- double perovskite Ca$_{2}$FeReO$_{6}$: r2SCAN+U net magnetic moment 0.30 μB per atom [observed: saturation moment per atom = 0.24 μB (double perovskite)]
- GeNb$_{2}$O$_{7}$ (Pnma): r2SCAN+rVV10 net magnetic moment 0.00 μB per atom
- Ti$_{2}$Cr$_{2}$C$_{3}$ (C2/m): r2SCAN net magnetic moment 0.00 μB per atom
- C$_{10}$H$_{16}$MnO$_{9}$S (P2$_{1}$): r2SCAN+rVV10 net magnetic moment 0.00 μB per atom
- K$_{2}$MoCl$_{6}$ (C2/m): r2SCAN+U+rVV10 net magnetic moment 0.00 μB per atom
- YMnCo$_{4}$ (F$\bar{4}$3m): HSE06 net magnetic moment 1.75 μB per atom
- MgCoF$_{5}$ (Immm): r2SCAN+U net magnetic moment 0.00 μB per atom
- Fe7Ni3 (C2/m), +2% uniaxial strain along [001]: HSE06 net magnetic moment 2.28 μB per atom [observed: unstrained Fe0.7Ni0.3 (alloy): saturation moment per atom = 2.272 μB (2 K, mean moment, mainly bcc with minor fcc before annealing)]
- TaC$_{2}$O$_{6}$ (P$\bar{3}$): r2SCAN+rVV10 net magnetic moment 0.00 μB per atom
- Na2HgGe (Cmcm): r2SCAN+rVV10 net magnetic moment 0.00 μB per atom
- K3Mg2NpS6 (C2/m): r2SCAN net magnetic moment 0.00 μB per atom
- Ba$_{2}$NiO$_{4}$ (I4/mmm): r2SCAN+U net magnetic moment 0.00 μB per atom
- RaAg$_{2}$Au$_{4}$ (Pnma): r2SCAN net magnetic moment 0.00 μB per atom
- Ag$_{3}$BiTe$_{4}$ (C2/m): r2SCAN+rVV10 net magnetic moment 0.00 μB per atom
- CsAg$_{4}$Cl$_{7}$ (Immm): r2SCAN+rVV10 net magnetic moment 0.07 μB per atom
- Rb$_{3}$V$_{2}$Br$_{9}$ (P6$_{3}$/mmc): r2SCAN+U+rVV10 net magnetic moment 0.29 μB per atom
- TaNi$_{4}$Be (P4/nmm): r2SCAN net magnetic moment 0.00 μB per atom
- AgRh(PO$_{4}$)$_{2}$ (P$\bar{1}$): r2SCAN net magnetic moment 0.16 μB per atom
- Ba$_{4}$Ru$_{3}$PoO$_{12}$ (C2/m): r2SCAN net magnetic moment 0.00 μB per atom
- hollandite-type KRu$_{4}$O$_{8}$: r2SCAN net magnetic moment 0.00 μB per atom
- Ti$_{2}$V$_{5}$Mo$_{2}$ (C2/m): r2SCAN net magnetic moment 0.00 μB per atom
- PaTa$_{6}$Cl$_{18}$ (R$\bar{3}$): r2SCAN+rVV10 net magnetic moment 0.04 μB per atom
- wolframite-type NiWO$_{4}$: r2SCAN+U net magnetic moment 0.00 μB per atom
- Ti$_{2}$Mn$_{3}$Co (R$\bar{3}$m): r2SCAN net magnetic moment 1.22 μB per atom